According to r2SCAN+rVV10, Ba$_{3}$In$_{2}$P$_{4}$ (space group C2/c) has a square root of the per-axis mean-square displacement (MSD) of Ba at 0 K of 0.043 Å, a square root of the per-axis mean-square displacement (MSD) of In at 0 K of 0.040 Å and a square root of the per-axis mean-square displacement (MSD) of P at 0 K of 0.054 Å.
According to r2SCAN, ReBe$_{22}$ (space group Fd$\bar{3}$m) has a square root of the per-axis mean-square displacement (MSD) of Re at 0 K of 0.025 Å and a square root of the per-axis mean-square displacement (MSD) of Be at 0 K of 0.064 Å.
At the r2SCAN+rVV10 level, Cs$_{6}$K$_{3}$GaSb$_{4}$ (space group P6$_{3}$/mmc) shows a square root of the per-axis mean-square displacement (MSD) of Cs at 0 K of 0.053 Å, a square root of the per-axis mean-square displacement (MSD) of K at 0 K of 0.068 Å, a square root of the per-axis mean-square displacement (MSD) of Ga at 0 K of 0.049 Å and a square root of the per-axis mean-square displacement (MSD) of Sb at 0 K of 0.047 Å.
According to r2SCAN, CsSbF$_{6}$ (space group R$\bar{3}$) has a square root of the per-axis mean-square displacement (MSD) of Cs at 0 K of 0.051 Å, a square root of the per-axis mean-square displacement (MSD) of Sb at 0 K of 0.044 Å and a square root of the per-axis mean-square displacement (MSD) of F at 0 K of 0.079 Å.
According to r2SCAN+rVV10, ScSbS3 (space group P21/m) has a square root of the per-axis mean-square displacement (MSD) of Sc at 0 K of 0.048 Å, a square root of the per-axis mean-square displacement (MSD) of Sb at 0 K of 0.040 Å and a square root of the per-axis mean-square displacement (MSD) of S at 0 K of 0.053 Å.
According to r2SCAN, half-Heusler MgNiSb has a square root of the per-axis mean-square displacement (MSD) of Mg at 0 K of 0.057 Å, a square root of the per-axis mean-square displacement (MSD) of Ni at 0 K of 0.044 Å and a square root of the per-axis mean-square displacement (MSD) of Sb at 0 K of 0.035 Å.
According to r2SCAN+rVV10, chalcopyrite-type ZnSnSb$_{2}$ has a square root of the per-axis mean-square displacement (MSD) of Zn at 0 K of 0.050 Å, a square root of the per-axis mean-square displacement (MSD) of Sn at 0 K of 0.040 Å and a square root of the per-axis mean-square displacement (MSD) of Sb at 0 K of 0.040 Å.
At the r2SCAN level, Li$_{2}$NbO$_{3}$ (space group C2/m) shows a square root of the per-axis mean-square displacement (MSD) of Li at 0 K of 0.095 Å, a square root of the per-axis mean-square displacement (MSD) of Nb at 0 K of 0.032 Å and a square root of the per-axis mean-square displacement (MSD) of O at 0 K of 0.055 Å.
According to r2SCAN, Ba$_{2}$CuOsO$_{6}$ (space group I4/mmm) has a square root of the per-axis mean-square displacement (MSD) of Ba at 0 K of 0.037 Å, a square root of the per-axis mean-square displacement (MSD) of Cu at 0 K of 0.043 Å, a square root of the per-axis mean-square displacement (MSD) of Os at 0 K of 0.027 Å and a square root of the per-axis mean-square displacement (MSD) of O at 0 K of 0.062 Å.
At the r2SCAN level, Y$_{3}$Zn$_{11}$ (space group Immm) shows a square root of the per-axis mean-square displacement (MSD) of Y at 0 K of 0.041 Å and a square root of the per-axis mean-square displacement (MSD) of Zn at 0 K of 0.047 Å.
According to r2SCAN+U, Cs$_{2}$NiF$_{6}$ (space group Fm$\bar{3}$m) has a square root of the per-axis mean-square displacement (MSD) of Cs at 0 K of 0.048 Å, a square root of the per-axis mean-square displacement (MSD) of Ni at 0 K of 0.045 Å and a square root of the per-axis mean-square displacement (MSD) of F at 0 K of 0.070 Å.
According to r2SCAN+rVV10, Cs$_{2}$GeS$_{4}$ (space group C2/m) has a square root of the per-axis mean-square displacement (MSD) of Cs at 0 K of 0.050 Å, a square root of the per-axis mean-square displacement (MSD) of Ge at 0 K of 0.046 Å and a square root of the per-axis mean-square displacement (MSD) of S at 0 K of 0.061 Å.